According to r2SCAN, Cu6GeMoS8 (F-43m) has an avg. Bader charge (Cu) of 0.59 e, an avg. Bader charge (Ge) of 1.37 e, an avg. Bader charge (Mo) of 1.51 e and an avg. Bader charge (S) of -0.80 e.

According to r2SCAN, Ca3La3Ge4 (Amm2) has an avg. Bader charge (Ca) of 1.26 e, an avg. Bader charge (La) of 0.98 e and an avg. Bader charge (Ge) of -1.68 e.

At the r2SCAN level, Hf4GeC2 (Cmcm) shows an avg. Bader charge (Hf) of 1.58 e, an avg. Bader charge (Ge) of -1.81 e and an avg. Bader charge (C) of -2.24 e.

According to r2SCAN, Ca3SeO6 (R-3) has an avg. Bader charge (Ca) of 1.59 e, an avg. Bader charge (Se) of 2.89 e and an avg. Bader charge (O) of -1.28 e.

According to r2SCAN, Sc8FeGa2 (C2/m) has an avg. Bader charge (Sc) of 1.14 e, an avg. Bader charge (Fe) of -3.73 e and an avg. Bader charge (Ga) of -2.68 e.

According to r2SCAN, Ir2AgB2 (I4/mmm) has an avg. Bader charge (Ir) of -0.53 e, an avg. Bader charge (Ag) of -0.02 e and an avg. Bader charge (B) of 0.54 e.

At the r2SCAN level, shandite-type Rh3Pb2S2 shows an avg. Bader charge (Rh) of -0.06 e, an avg. Bader charge (Pb) of 0.71 e and an avg. Bader charge (S) of -0.62 e.

At the r2SCAN level, Mg2ZrPt3 (P4/mmm) shows an avg. Bader charge (Mg) of 1.62 e, an avg. Bader charge (Zr) of 1.64 e and an avg. Bader charge (Pt) of -1.63 e.